Computed values

r²SCAN run on AuGaP2S6 (space group R3) finished: conventional cell volume (hexagonal axes) = 655.8 Å³, number of formula units Z = 3